triclinic Co(VO)2(PO4)2·4H2O [P-1, triclinic] | r²SCAN+U | cV(298 K): 0.828 J g⁻¹ K⁻¹